the study of a defect (r2SCAN+rVV10, along one configuration coordinate) run on alacranite (As8S9) (space group P2/c), Ge at the As position finished: defect's Huang-Rhys factor = 17.8, room-temperature width of the acceptor's emission band = 0.38 eV